Simulation summary

Q: What does r²SCAN give for Pt7In3 (C2/m) (at 2.5 GPa)?
A: The density of states N(E) averaged over approximately EF ± 0.2 eV is 0.513 states/eV per atom.

Q: What does r²SCAN give for NiRu3Co4 (C222)?
A: The density of states N(E) averaged over approximately EF ± 0.2 eV is 1.051 states/eV per atom, the DOS spin polarization near EF is -12.97 % and the maximum atom-resolved spin moment is 1.956 Bohr magnetons.

Task: estimate the WC result for NbRhAu (I4mm).
Answer: density of states N(E) averaged over approximately EF ± 0.2 eV 0.654 states/eV per atom and avg. Fermi velocity vF 3.411 10⁵ m/s

Task: estimate the PBEsol+SOC result for LaNiO4 (P-1).
Answer: density of states N(E) averaged over approximately EF ± 0.2 eV 0.524 states/eV per atom, maximum atom-resolved spin moment 0.505 Bohr magnetons and largest absolute orbital contribution to an atom's magnetic moment 0.073 Bohr magnetons

Q: What does r²SCAN give for UV2 (Fd-3m)?
A: The density of states N(E) averaged over approximately EF ± 0.2 eV is 1.816 states/eV per atom.

Q: What does LDA give for ordered W0.375Mo0.625 (P-4m2) (remark: doubtful: the average over energy may be far from the value at the Fermi level itself, and can even change the other way)?
A: The density of states N(E) averaged over approximately EF ± 0.2 eV is 0.583 states/eV per atom.

Q: What does HSE06 give for IrPdSi2 (Pmc21)?
A: The density of states N(E) averaged over approximately EF ± 0.2 eV is 0.140 states/eV per atom.

Q: What does r2SCAN+rVV10 give for HgSnS2 (Amm2) (using the PbSnS2 cell parameters)?
A: The density of states N(E) averaged over approximately EF ± 0.2 eV is 0.347 states/eV per atom and the avg. Fermi velocity vF is 4.472 10⁵ m/s.